{"compound": "K3MnCr2Se6", "space_group": "C2/m", "method": "DFT-r2SCAN", "V/N [Å³/atom]": 23.9}
{"compound": "R-3m RbLaS2(10-14) on I-42d CuInSe2(110)", "method": "r²SCAN+rVV10", "work of separation [J m⁻²]": 0.574, "closest atomic contact across the interface [angstrom]": 2.21, "interfacial dipole energy [eV]": -1.34}
{"compound": "BaYCuFeO5", "space_group": "P4mm", "system": "(103) surface, ending in O over Cu, half a plane of O and YO and, on the other side, ending in half a plane of O over Ba, O and Fe", "method": "r²SCAN+U", "average surface formation energy [J m⁻²]": 1.05, "half the trace of the mean surface stress tensor (tensile positive) [N/m]": 1.1}
{"compound": "cubic zinc selenide", "system": "H_i–H_i center", "method": "DFT-HSE06", "remark": "shallow levels aren't counted", "maximum stable charge [e]": 2, "lowest charge at which the defect is stable [e]": 0}
{"compound": "Ni72Pt28 amorphous alloy", "method": "DFT-r2SCAN", "remark": "a learned potential made the glass", "density ρ [g/cm^3]": 13.1}
{"compound": "InAl11O17", "space_group": "No. 194", "system": "(10-10)-oriented surface, outermost layer In (out of InAl6O3), subsurface a half-occupied layer of O, Al6O3 (out of InAl6O3) and 2 O", "method": "DFT-r2SCAN", "energy of occupied surface states above the valence band maximum [eV]": 0.51, "unoccupied surface-state position below the conduction band edge [eV]": 0.92, "direction-averaged surface stress (tensile positive) [N/m]": 0.2}
{"compound": "HfW2O8 (hafnium tungstate)", "space_group": "No. 164", "method": "r²SCAN+rVV10", "electron DOS effective mass [m_e]": 1.9, "effective DOS Nc (T = 300 K) [cm^-3]": 6.5e+19, "energy difference between the first and second conduction bands [eV]": 0.00, "hole effective mass [m_e]": 4.2, "hole DOS effective mass [m_e]": 13, "effective density of states in the valence band at 300 K [cm^-3]": 1.2e+21}
{"compound": "Zn3Mn9O16", "space_group": "No. 115", "system": "300 K", "method": "r²SCAN+U", "upper cut-off frequency enclosing 50% of the integrated spectral thermal conductivity κ(ω) for 100 nm grains [cm-1]": 92, "upper cut-off frequency enclosing 90% of the integrated spectral thermal conductivity κ(ω) for 100 nm grains [cm-1]": 312}
{"compound": "Cs2Al2P2S", "space_group": "No. 12", "system": "(010)-oriented surface, 9.9 Å slab", "method": "r²SCAN+SOC", "valence band maximum below the vacuum level [eV]": 3.77}
{"compound": "PdSnF6", "space_group": "No. 148", "method": "r²SCAN shifted to the HSE06 gap", "RI at 589 nm (polarization ⊥ c)": 1.57, "refractive index along the c axis at 589 nm": 1.59}
{"compound": "Li10BaLa4Al4SiO20", "space_group": "No. 8", "system": "site: La1", "method": "r²SCAN+U ΔSCF, scaled to measurement", "Ce³⁺ 4f→5d_1 excitation energy [eV]": 3.20, "Eem(Ce³⁺, 5d → 4f) [eV]": 2.93}
{"compound": "a-Hf0.47Si0.28Zr0.25O2", "method": "r²SCAN with HSE06's shift", "remark": "a learned potential made the glass", "calculated Tauc gap [eV]": 5.519, "refractive index at 633 nm": 1.934}
{"compound": "ScCo deposited on H-terminated diamond (110)", "method": "r²SCAN with HSE06 band edges", "remark": "this method failed its lab check", "Schottky barrier Φn [eV]": 4.28, "Schottky barrier Φp [eV]": 1.02}
{"compound": "Cs2NaPmCl6", "space_group": "Fm-3m", "method": "r²SCAN+rVV10", "formation enthalpy [eV atom⁻¹]": -2.51}
{"compound": "CsHgPaBr6", "space_group": "P-31c", "method": "r²SCAN+rVV10", "number of electrons in occupied 5p states per Cs atom": 6.0, "Cs 5p-band center vs. VBM (occupied states) [eV]": -8.02, "number of electrons in occupied 5d states per Hg atom": 10, "Hg 5d-band center vs. VBM (occupied states) [eV]": -4.17, "number of electrons in occupied 6d states per Pa atom": 2.6, "number of electrons in occupied 5f states per Pa atom": 1.6}
{"compound": "ZrCoSn", "space_group": "No. 189", "method": "DFT-r2SCAN", "largest atomic magnetic moment [μB]": 1.33, "saturation magnetisation μ_0M_s [T]": 0.00, "magnitude of the spin polarization at the Fermi level [%]": 0.00, "min(E_non-FM) − EFM [meV per magnetic atom]": -92}
{"compound": "SrAg2SnS4", "space_group": "I222", "method": "HSE06 with spin–orbit coupling", "number density of carriers of each sign without doping at 600 K [cm^-3]": 3.8e+14, "number density of carriers of each sign without doping at 900 K [cm^-3]": 2.6e+16}
{"compound": "Zr5VSb2", "space_group": "I4/mcm", "method": "r²SCAN with spin–orbit coupling", "anisotropy constant K [MJ/m³]": 0.056, "magnetocrystalline energy [meV per magnetic atom]": 0.061}
{"compound": "AgCu2", "space_group": "No. 63", "method": "MACE-MPA-0 (machine-learned potential)", "V/N [Å³/atom]": 14.1}
{"compound": "AuNpO2(TeO3)2", "space_group": "No. 12", "method": "DFT-HSE06", "calculated smallest direct gap [eV]": 1.55, "calculated band gap with SOC [eV]": 1.08, "calculated smallest same-k valence-to-conduction gap with SOC [eV]": 1.08}
{"compound": "Ba2LaTaO6", "space_group": "No. 148", "system": "-1.2% biaxial strain parallel to (10-10)", "method": "HSE06+BSE", "remark": "doubtful", "Eb (lowest direct exciton) [eV]": 0.624, "refractive index at 589 nm including excitonic effects": 2.190}
{"compound": "CdHg3SeS2Te", "space_group": "Cm", "method": "DFT-HSE06", "calculated electronic band gap [eV]": 0.36}
{"compound": "Pb2SICl", "space_group": "No. 156", "method": "r²SCAN shifted to the HSE06 gap with spin–orbit coupling", "RI (long-wavelength limit)": 2.63, "optical permittivity ε_opt": 6.91, "refractive index at 589 nm": 3.00, "double refraction at long wavelengths": 0.030, "birefringence at 589 nm": 0.055, "direct absorption onset at α = 1 μm⁻¹ [eV]": 2.28}
{"compound": "Cd2TeSe", "space_group": "No. 115", "system": "point defect Se_Cd, in the growth environment that most promotes this defect", "method": "r²SCAN+rVV10 with HSE06 band edges", "remark": "further charges may be stable", "defect formation energy at mid-gap [eV]": 1.82}
{"compound": "CrB-type HfNi", "method": "DFT-r2SCAN", "V/N [Å³/atom]": 16.0}
{"compound": "Cu2Ga2SeS3", "space_group": "No. 5", "method": "r²SCAN shifted to the HSE06 gap", "RI (long-wavelength limit)": 2.64, "optical permittivity ε_opt": 6.97, "refractive index at 589 nm": 2.97, "double refraction at long wavelengths": 0.027, "birefringence at 589 nm": 0.066, "direct absorption onset at α = 1 μm⁻¹ [eV]": 2.05}
{"compound": "TiAl7", "space_group": "No. 129", "system": "spin-orbit: if heavy", "method": "linear response in r²SCAN", "λ": 0.34}
{"compound": "RbAuO2", "space_group": "No. 63", "system": "holes", "method": "r²SCAN with spin–orbit coupling", "maximum PF/τ at 300 K [×10¹⁰ W/(m K² s)]": 21, "maximum PF/τ at 600 K [×10¹⁰ W/(m K² s)]": 42, "maximum PF/τ at 900 K [×10¹⁰ W/(m K² s)]": 52}
{"compound": "Sr2ZrNbO6", "space_group": "No. 6", "system": "cell parameters taken from Sr2ZrTiO6", "method": "DFT-PBEsol", "density of states N(E) averaged over approximately EF ± 0.2 eV [states/eV per atom]": 0.359}
{"compound": "hexagonal V2AlC (10-10) on rhombohedral CaGa2As2 (11-20)", "method": "r²SCAN+rVV10", "closest atomic contact across the interface [angstrom]": 2.41, "interfacial dipole energy [eV]": 0.545}
{"compound": "Ca2NiAl3", "space_group": "P63/mmc", "system": "(0001) surface, ending in half a plane of Ni over Ca", "method": "DFT-r2SCAN", "direction-averaged surface stress (tensile positive) [N/m]": 0.9}
{"compound": "Mg2Hg2SeTe3", "space_group": "No. 156", "method": "MVS", "harmonic average of the effective mass of holes over crystal directions [m_e]": 0.363}